DFT results

r²SCAN predicts that Zr3BiO (Cmcm) has a total magnetic moment of 0.00 μB per formula unit.